Task: estimate the r2SCAN+rVV10 result for ordered Zr₀.₅Ti₁.₅CoNiGe₂ [Pm, No. 6].
Answer: volume of the unit cell 167.8 Å³ and number of atoms in the cell 12